Simulation summary

HISS run on tetragonal Pd₆CuGa (#123), neutral Pd_{Ga}, 32-atom cell finished: electronic density of states near the Fermi level (within about 0.4 eV) = 0.626 states/eV per atom
MACE-MPA-0 (machine-learned potential) run on triclinic Ag₂CdGeSe₂S₂ (#1) finished: E_f = -0.34 eV atom⁻¹
r²SCAN run on monoclinic AuAl (#11), at 300 K finished: frequency below which phonons contribute 50% of κ_L = 37 cm^-1, frequency below which phonons contribute 90% of κ_L = 82 cm^-1
GGA-PBEsol run on orthorhombic dicalcium cuprate (#71), +1% biaxial strain in the (100) plane finished: lowest optical-branch frequency at the BZ center (negative for an imaginary mode) = 159.3 cm^-1
GGA-PBEsol run on Cu2GeSn3O6 (Cm) (remark: doubtful: it relaxed to a cell whose proportions differ from the given one's by over 8%) finished: cell volume per atom = 15.8 Å^3/atom
r2SCAN+U run on monoclinic SrNi₂(PO₄)₂·2H₂O (#12) (remark: has imaginary modes) finished: frequency of the most unstable phonon mode = -364 cm^-1, highest phonon frequency ω_max = 3714 cm^-1, highest zone-centre LO frequency = 3714 cm^-1
HSE06 with spin–orbit coupling run on monoclinic NbSeBr₃ (#13) finished: ratio of electrical conductivity to relaxation time along the highest-conductivity axis at 900 K without doping = 0.00030 ×10¹⁸ per Ω m s, second-largest principal value of intrinsic σ/τ at 900 K = 0.00015 ×10¹⁸ per Ω m s, electrical conductivity divided by relaxation time (undoped, third-best conducting axis, 900 K) = 4.7e-05 ×10¹⁸ per Ω m s
r²SCAN run on triclinic Na₂ZrGe₂O₇ (#2), (1-10) surface, terminated by O over O and Na finished: E_SS − E_V (filled surface states) = 0.76 eV, mean of the two principal surface stresses (tension positive) = 1.2 N/m
r²SCAN run on trigonal TaIr₃Al₂ (#164) finished: cell volume per atom = 14.8 Å^3/atom
HSE run on BaMoS4 (I41/a), +0.8% biaxial strain in the (001) plane finished: strain along the (001) plane normal = -0.848 %
r²SCAN run on SrEuAg2S2F2 (P4mm), 151Eu Mössbauer spectrum finished: isomer shift at Eu nuclei (EuF₃ standard) = -12.7 mm/s, Eu quadrupole interaction eQV_zz = 6.97 mm/s, electric field gradient V_zz at Eu = 5.55 ×10²¹ V/m², asymmetry parameter of the electric field gradient at Eu = 0.00
r²SCAN run on hexagonal BaAu₂ (#191) (remark: metallic, and in good metals electrons carry most of the heat) finished: Wiedemann–Franz electronic thermal conductivity at 300 K = 39 W/m·K, bulk/shear modulus ratio = 2.81, compressional wave velocity = 2.70 km/s, transverse sound velocity = 1.33 km/s, Debye velocity = 1.49 km/s, Debye temp. = 145 K, minimum lattice thermal conductivity κ_min = 0.32 W/m·K
r2SCAN+rVV10 run on Sr2Ag4SnSb3 (P-4m2) finished: Re ε_r at 633 nm wavelength = 6.8, imaginary permittivity ε″ at 633 nm = 11
r²SCAN run on FrCsNaSb (P-3m1) (remark: doubtful) finished: hole effective mass (harmonic mean over directions) = 2.522 m_e
r2SCAN+rVV10 run on V(110)/TaMoN(001), coincidence cell 2 finished: ideal work of separation (W_sep) = 3.70 J m-2, shortest interfacial contact distance = 1.99 Å, contact potential V_c = 2.22 eV
r2SCAN+D3(BJ) run on HfZrTi2S4Se4 (C2/m), at 3 GPa finished: calculated E_gap = 0.00 eV